First-principles data

LaFeC (space group Fmmm)
functional: r2SCAN+rVV10
relative change in magnetic moment per unit volumetric strain, (dM/M)/(dV/V): 2.14
hydrostatic bulk modulus: 63.9 GPa

Ce2Pd2Cd (space group P4/mbm)
functional: r2SCAN meta-GGA
relative change in magnetic moment per unit volumetric strain, (dM/M)/(dV/V): 0.76
hydrostatic bulk modulus: 70.9 GPa

Rh3MnY2 (space group R-3m, rhombohedral)
functional: r2SCAN meta-GGA
relative change in magnetic moment per unit volumetric strain, (dM/M)/(dV/V): 0.65
hydrostatic bulk modulus: 132 GPa

Au4Y3La3 (space group Amm2, orthorhombic)
functional: r2SCAN meta-GGA
relative change in magnetic moment per unit volumetric strain, (dM/M)/(dV/V): 3.08
hydrostatic bulk modulus: 65.6 GPa

In2AuSr3Ba3 (space group P-62m, hexagonal)
functional: r2SCAN meta-GGA
relative change in magnetic moment per unit volumetric strain, (dM/M)/(dV/V): 1.00
hydrostatic bulk modulus: 19.8 GPa

Fe5Rh4Pd (space group P4/mmm)
functional: r2SCAN meta-GGA
relative change in magnetic moment per unit volumetric strain, (dM/M)/(dV/V): 0.22
hydrostatic bulk modulus: 206 GPa

VCrF5 (space group C2/c, monoclinic)
functional: r2SCAN+U
relative change in magnetic moment per unit volumetric strain, (dM/M)/(dV/V): 0.04
hydrostatic bulk modulus: 84.1 GPa

Ru5CrV6 (space group Immm, orthorhombic)
functional: r2SCAN meta-GGA
relative change in magnetic moment per unit volumetric strain, (dM/M)/(dV/V): 5.61
hydrostatic bulk modulus: 227 GPa

CuGdGe (space group P6_3/mmc, hexagonal)
functional: r2SCAN meta-GGA
relative change in magnetic moment per unit volumetric strain, (dM/M)/(dV/V): 0.03
hydrostatic bulk modulus: 89.7 GPa

ZnTi2 (space group Cmcm, orthorhombic)
functional: r2SCAN meta-GGA
relative change in magnetic moment per unit volumetric strain, (dM/M)/(dV/V): 3.95
hydrostatic bulk modulus: 109 GPa

NiPd5 (space group P4/mmm)
functional: r2SCAN meta-GGA
relative change in magnetic moment per unit volumetric strain, (dM/M)/(dV/V): 0.79
hydrostatic bulk modulus: 185 GPa

MoV2Ti (space group Immm, orthorhombic)
functional: r2SCAN meta-GGA
relative change in magnetic moment per unit volumetric strain, (dM/M)/(dV/V): 8.04
hydrostatic bulk modulus: 163 GPa

TiCo4Au (space group F-43m)
functional: r2SCAN meta-GGA
relative change in magnetic moment per unit volumetric strain, (dM/M)/(dV/V): 0.95

SnCoLa2O6 (space group P2_1/c, monoclinic)
functional: r2SCAN+U
relative change in magnetic moment per unit volumetric strain, (dM/M)/(dV/V): 0.02
hydrostatic bulk modulus: 156 GPa

LiMgPdSn-type SnCoFeTi
functional: r2SCAN meta-GGA
relative change in magnetic moment per unit volumetric strain, (dM/M)/(dV/V): 2.04
hydrostatic bulk modulus: 151 GPa

Sc7NCl12 (space group R-3, rhombohedral)
functional: r2SCAN meta-GGA
relative change in magnetic moment per unit volumetric strain, (dM/M)/(dV/V): 2.55
hydrostatic bulk modulus: 33.5 GPa